ordered ZnGa0.5Al0.5 (C2/m), +2.4% equibiaxial strain in (001)
functional: HSE06
volume: 16.6 Å³ per atom

Ti2MnFeRuCu (P4/nmm)
functional: r²SCAN
volume: 13.8 Å³ per atom

Cu3HgO4 (P-1)
functional: r2SCAN+U
volume: 11.9 Å³ per atom

Gd3Co4Ge13 (Pm-3n)
functional: r²SCAN
volume: 16.8 Å³ per atom